Computed values

At the DFT-HSE06 level, NaInSn2Br6 in P1, No. 1 shows a calculated direct band gap of 3.25 eV, a calculated energy gap including spin-orbit interaction of 3.09 eV and a calculated smallest direct gap including spin–orbit coupling (SOC) of 3.20 eV.